First-principles data

compound & space group & case & method & remark & result \\
\hline
orthorhombic titanium tin oxide TiSn3O8 & Immm, #71 & - & r2SCAN meta-GGA & - & pressure shift rate of the highest-frequency vibrational mode 6.0 cm-1/GPa; mode Grüneisen parameter of the highest-frequency phonon 1.63; lowest Grüneisen parameter among modes from 50 cm-1 upward -5.7; bulk modulus B 210 GPa \\
orthorhombic Eu-Cu-In compound EuCuIn4 & Cmcm, #63 & (010) facet, terminated by a half-occupied layer of In over In & r2SCAN meta-GGA & - & workfunction 4.12 eV \\
MoSeTe/MoxW1−xTe2 (x = 0.5) van der Waals heterostructure & - & - & r2SCAN+rVV10 with HSE06 band edges & this method failed a lab check: barrier for holes & ΔEv (bottom layer relative to the top layer) 0.101 eV \\
trigonal O6RuSbTl & P312, #149 & - & r2SCAN meta-GGA & - & dNN(Ru–O) 1.98 Å; dNN(Sb–O) 2.00 Å; dNN(Tl–O) 2.32 Å \\